First-principles data

## tetragonal Sr$_2$MgMoO$_6$, (101) facet, outermost layer a half layer of Mg, subsurface O
r2SCAN meta-GGA results
filled surface states above valence top: 0.10 eV
tensile surface stress averaged over directions: -1.2 N/m

## RbNiBr3 (space group P63/mmc), (21-30) surface, ending in half a plane of Br over Br (out of RbBr), Rb (out of RbBr), half a plane of Br, 2 Ni, 2 Br, RbBr, RbBr, 2 Br and 2 Ni
r2SCAN+U+rVV10 results
filled surface states above valence top: 0.49 eV
empty surface states below conduction bottom: 0.11 eV
tensile surface stress averaged over directions: -0.1 N/m